Computed values

DFT-r2SCAN run on orthorhombic Zr4TiZn (Cmmm, orthorhombic) finished: real part ε1 of the complex permittivity for 633 nm light = -2.5, imaginary dielectric function ε2(633 nm) = 26
GFN1-xTB (tight binding) run on triclinic Ag2HgBr2I2 (P1, triclinic) finished: volume per atom = 35.3 Å^3/atom
r2SCAN+U run on triclinic Ba2MgV2Si4O14 (P1, triclinic) finished: elastic stiffness C44 = 37.1 GPa, elastic stiffness C55 = 23.7 GPa, elastic stiffness C66 = 49.0 GPa, elastic stiffness C14 = 1.0 GPa, elastic stiffness C15 = -1.0 GPa, elastic stiffness C16 = -1.8 GPa
r2SCAN+rVV10 shifted to the HSE06 gap run on triclinic C15H17N5O2 (P-1, triclinic) finished: absorption threshold for vertical transitions at α = 1 μm⁻¹ = 4.65 eV, theoretical energy difference ΔE (absorption onset minus band gap) = 0.02 eV, absorption threshold for vertical transitions at α = 10 μm⁻¹ = 4.80 eV, absorption coefficient at 589 nm from direct transitions = 0.00 per μm, ideal solar conversion efficiency of a 0.5 micron thick PV cell without phonon-assisted absorption = 0.0 %